First-principles data

| formula | space group | functional | result |
|---|---|---|---|
| indium gallium aluminum arsenide (In₃Ga₂AlAs₆) | C222, orthorhombic | r2SCAN+D3(BJ)-ATM | conventional cell volume (Z = 2) 605.4 Å³ |
| FeNiAl2 | P4/mmm | EAM (force field) | conventional cell volume (Z = 1) 53.35 Å³ |